CuSe$_{3}$TeTl [Cmcm] | DFT-HSE06 | theoretical band-gap energy: 0.00 eV
TmPt₂Si [Pnma], (211) slab | DFT-r2SCAN | γ$_{surf}$: 1.51 J m-2
Mn$_{2}$NiO$_{24}$P$_{6}$V$_{3}$ [R3] | r2SCAN+U | E(VB) − E(VB−1) in the spin channel of the valence-band maximum: 0.15 eV | absolute energy difference between the majority- and minority-spin VBMs: 0.21 eV
AgBiTe2 [R-3m] | r2SCAN+rVV10 | elastic constant C$_{11}$: 87.5 GPa | elastic constant C$_{12}$: 38.7 GPa | elastic constant C$_{13}$: 44.8 GPa | elastic constant C$_{33}$: 74.1 GPa | elastic constant C$_{44}$: 23.7 GPa | elastic constant C$_{14}$: 7.5 GPa
Ga$_{4}$La$_{2}$PtRh$_{3}$ [P-4m2] | DFT-r2SCAN | partial DOS of La 5d states at E$_{F}$ per eV and La atom: 0.63 | partial DOS of La 4f states at E$_{F}$ per eV and La atom: 0.088 | partial DOS of Rh 4d states at E$_{F}$ per eV and Rh atom: 0.42 | partial DOS of Pt 5d states at E$_{F}$ per eV and Pt atom: 0.14 | partial DOS of Ga 4s states at E$_{F}$ per eV and Ga atom: 0.054 | partial DOS of Ga 4p states at E$_{F}$ per eV and Ga atom: 0.42
Mg2In3CrS8 [R-3m] | DFT-r2SCAN | valence-band hole effective mass within the ab plane: 1.5 mₑ | hole effective mass along the c axis: 9.4 mₑ
AsCaLaTe [R3m] | DFT-PBEsol | m$_{h}$* (harmonic average over directions): 0.478 mₑ | arithmetic mean of the Voigt and Reuss shear moduli: 30.91 GPa | Young's modulus E in the Hill approximation: 77.34 GPa | C$_{11}$: 94.30 GPa | C$_{12}$: 28.37 GPa
Bi$_{2}$Se$_{3}$Sn$_{2}$Te$_{2}$ [P-3m1] | HSE06+D3 | ΔH$_{f}$: -0.39 eV atom⁻¹
Cr3C [Pnma] | DFT-PBEsol | atomic volume: 9.4 Å³ per atom
cubic O$_{3}$Sc$_{2}$ [Ia-3], Si interstitial | r2SCAN with HSE06 band edges | number of unpaired electrons (q = +4): 0.00 | number of unpaired electrons (q = +2): 0.00 | number of unpaired electrons (q = 0): 0.00 | number of unpaired electrons (q = -1): 1 | number of unpaired electrons (q = -2): 0.00
C$_{2}$F$_{4}$ [P2$_{1}$/c], at 3 GPa | HSE06+D3 | lowest q = 0 optical phonon frequency ν$_{opt}$ (minus sign if imaginary): 75.02 cm⁻¹
ordered CaAs$_{0.5}$P$_{0.5}$ [R3m] | r2SCAN+rVV10 | m*$_{DOS}$ (electrons): 0.40 mₑ | effective density of states in the conduction band at 300 K: 6.4e+18 per cm³ | energy separation to the next conduction band: 1.37 eV | effective mass (holes): 0.58 mₑ | hole density-of-states effective mass: 0.89 mₑ | hole effective density of states (Nv) at 300 K: 2.1e+19 per cm³